Calculated properties

Crystal; Symmetry; Theory; Result
BAlAsN; P3m1; GGA-PBEsol; "conventional cell volume 49.43 Å³; number of formula units Z 1; volume per atom 12.36 Å³"
CuIn2; I4/mmm, No. 139; GGA-PBE; conventional cell volume (Z = 2) 126.8 Å³
In4As3Bi; P-43m; PBEsol+D3; conventional cell volume (Z = 1) 241.7 Å³
CsYZnSe3; Cmcm, No. 63; r2SCAN meta-GGA; "conventional cell volume 733.0 Å³; number of formula units Z 4"
filled skutterudite LaRu4Sb12; -; HSEsol; "conventional cell volume (34 atoms) 779.3 Å³; volume per atom 22.92 Å³"
TiTaCo2Al4; Pmm2, No. 25; GGA-PBEsol; "conventional cell volume (8 atoms) 111.3 Å³; volume per atom 13.91 Å³"
In3GaN2Sb2; Pm, No. 6; MACE-MPA-0 (machine-learned potential); conventional cell volume (8 atoms) 193.2 Å³
HfCuNi3Zn; R3m; GGA-PBEsol; conventional cell volume (hexagonal axes, Z = 3) 226.0 Å³
MnPd8; P-1, No. 2; r2SCAN meta-GGA; "conventional cell volume 134.5 Å³; number of atoms in the cell 9"
ordered AgTe0.2Se0.8; P-1, No. 2; r2SCAN meta-GGA; "conventional cell volume 237.1 Å³; number of atoms in the cell 10"
CoCu2Ni2; I4mm; r2SCAN meta-GGA; "conventional cell volume (Z = 2) 109.0 Å³; volume per atom 10.90 Å³"
La2Pt3Sn5; Cmc21, No. 36; r2SCAN meta-GGA; "conventional cell volume 922.0 Å³; number of atoms in the cell 40; volume per atom 23.05 Å³"
Ca2CrPO6; Cmc21, No. 36; PBE+U; "conventional cell volume (40 atoms) 548.0 Å³; volume per atom 13.70 Å³"
BaPdAl2O5; C2; r2SCAN meta-GGA; "conventional cell volume 1066 Å³; number of atoms in the cell 72"
TaVO5; Pmc21; r2SCAN meta-GGA; "conventional cell volume 166.1 Å³; number of formula units Z 2"
RuCu2Al6; P-3m1, No. 164; GGA-PBEsol; "conventional cell volume 144.8 Å³; number of atoms in the cell 9"
CuCrSe2; R3m; DFT-LDA; "conventional cell volume (hexagonal axes, 12 atoms) 212.9 Å³; volume per atom 17.74 Å³"
CsBa3; Fm-3m, No. 225; GGA-PBEsol; "conventional cell volume 1038 Å³; number of atoms in the cell 16; volume per atom 64.88 Å³"
rock-salt silver fluoride; Fm-3m, No. 225; HSE06+D3; "conventional cell volume 119.5 Å³; number of atoms in the cell 8"
CaCoRuO5; P-1, No. 2; r2SCAN meta-GGA; "conventional cell volume (Z = 2) 192.3 Å³; volume per atom 12.02 Å³"
CaIrBr6; C2/m, No. 12; r2SCAN+rVV10; "conventional cell volume 531.8 Å³; number of atoms in the cell 16; volume per atom 33.24 Å³"
SrMgHgN2; I4mm; GGA-PBEsol; "conventional cell volume 170.4 Å³; number of formula units Z 2"
MgZn3O4; Amm2; GGA-PBEsol; "conventional cell volume 197.4 Å³; number of formula units Z 2"
B1 calcium selenide; -; r2SCAN+rVV10; conventional cell volume (Z = 4) 206.2 Å³